Simulation summary

When BaAlBO4 (Cm) is calculated with r2SCAN meta-GGA (remark: signs depend on the cell's orientation), the electrons' part of the Pockels coefficient (r62) is -0.83 pm/V, the electrons' part of the Pockels coefficient (r42) is -0.91 pm/V, the electrons' part of the Pockels coefficient (r33) is 1.51 pm/V, the electrons' part of the Pockels coefficient (r11) is 1.64 pm/V, the electrons' part of the Pockels coefficient (r21) is -0.83 pm/V and the electrons' part of the Pockels coefficient (r23) is -0.91 pm/V.
We ran r2SCAN meta-GGA on Zn2SnS4 (I-42m) (remark: signs depend on the cell's orientation) and found that its electrons' part of the Pockels coefficient (r63) is 2.96 pm/V and its electrons' part of the Pockels coefficient (r41) is 2.81 pm/V.
When La3InS6 (Cmc21) is calculated with r2SCAN and r2SCAN+rVV10 (remark: signs depend on the cell's orientation), the electrons' part of the Pockels coefficient (r33) is 0.92 pm/V, the electrons' part of the Pockels coefficient (r13) is -0.72 pm/V, the electrons' part of the Pockels coefficient (r23) is -0.66 pm/V, the electrons' part of the Pockels coefficient (r51) is -0.69 pm/V and the electrons' part of the Pockels coefficient (r42) is -0.62 pm/V.